Task: estimate the r2SCAN+rVV10 result for CsPb2ScO6 in C2/m, #12.
Answer: ρ 5.70 g/cm^3 and E_coh 4.64 eV/atom

Task: estimate the r2SCAN result for Na2HoSi2 in I4/mmm, #139.
Answer: ρ 4.02 g/cm^3, signed distance to the hull of all other phases (positive above) 183 meV/atom and electronic density of states at the Fermi level N(E_F) 0.43 per eV per atom

Task: estimate the r2SCAN+U result for KFe3O5 in C2/m, #12.
Answer: ρ 4.45 g/cm^3 and signed distance to the hull of all other phases (positive above) 17 meV/atom

Q: What does r2SCAN give for Cs2HfW3O12 in R-3m, #166?
A: The ρ is 6.97 g/cm^3, the signed distance to the hull of all other phases (positive above) is 16 meV/atom and the E_coh is 6.29 eV/atom.

Q: What does r2SCAN give for BaTiO3 in Pnma?
A: The ρ is 5.97 g/cm^3, the signed distance to the hull of all other phases (positive above) is -38 meV/atom and the E_coh is 6.45 eV/atom.
In experiments on BaTiO3 (phase not stated), the density is 5.9873 g/cm³ (powder, X-ray density, calcined at 900 C, X-ray diffraction).

Task: estimate the r2SCAN result for Sr(ClO3)2 in Fdd2.
Answer: ρ 3.11 g/cm^3, signed distance to the hull of all other phases (positive above) 115 meV/atom and E_coh 3.24 eV/atom
In the lab, Sr(ClO3)2 (Fdd2) shows a density of 3.15 g/cm³ (288 to 298 K).

Q: What does r2SCAN give for K2AlF5 in P4/mmm, #123?
A: The ρ is 2.59 g/cm^3, the signed distance to the hull of all other phases (positive above) is 10 meV/atom and the E_coh is 4.73 eV/atom.
When K2AlF5 (K2AlF5-2, orthorhombic Pbcn) is measured, the density is 2.959 g/cm³ (single crystal, 293 K, X-ray density, single-crystal X-ray diffraction).

Q: What does r2SCAN give for BaZn2(PO4)2 in P-3, #147?
A: The ρ is 3.85 g/cm^3, the signed distance to the hull of all other phases (positive above) is 13 meV/atom and the E_coh is 5.15 eV/atom.

Q: What does r2SCAN give for KNa2Sb in Fm-3m, #225?
A: The ρ is 2.99 g/cm^3, the signed distance to the hull of all other phases (positive above) is -6 meV/atom and the E_coh is 1.98 eV/atom.

Task: estimate the r2SCAN result for Sc2SnN in P63/mmc.
Answer: ρ 5.46 g/cm^3, signed distance to the hull of all other phases (positive above) 30 meV/atom, E_coh 5.43 eV/atom and electronic density of states at the Fermi level N(E_F) 0.29 per eV per atom

Q: What does r2SCAN give for half-Heusler LuPtSb in F-43m?
A: The ρ is 11.93 g/cm^3, the signed distance to the hull of all other phases (positive above) is -215 meV/atom and the E_coh is 5.50 eV/atom.

Task: estimate the r2SCAN+rVV10 result for kaolinite Al2Si2O5(OH)4.
Answer: ρ 2.65 g/cm^3, signed distance to the hull of all other phases (positive above) 10 meV/atom and E_coh 5.53 eV/atom
As measured, Al2Si2O5(OH)4 (P1) has a density of 2.6 g/cm³ (kaolinite, 298 K).

Task: estimate the r2SCAN result for Nb3CN2 in P6_3/mcm, #193.
Answer: ρ 8.16 g/cm^3, signed distance to the hull of all other phases (positive above) 34 meV/atom, E_coh 7.15 eV/atom and electronic density of states at the Fermi level N(E_F) 0.35 per eV per atom

Q: What does PBE give for Fe2B2O5 in P-1, #2?
A: The ρ is 3.97 g/cm^3, the signed distance to the hull of all other phases (positive above) is 111 meV/atom and the E_coh is 5.91 eV/atom.

Task: estimate the r2SCAN result for Cs2GeSe3 in C2/m, #12.
Answer: ρ 4.11 g/cm^3 and E_coh 3.21 eV/atom
Experimentally, Cs2GeSe3 (monoclinic) has a density of 4.248 g/cm³ (X-ray density).

Q: What does PBE give for Mg2Hf8Re3Rh7 in R3m, #160?
A: The ρ is 13.42 g/cm^3, the signed distance to the hull of all other phases (positive above) is 19 meV/atom, the E_coh is 6.60 eV/atom and the electronic density of states at the Fermi level N(E_F) is 0.32 per eV per atom.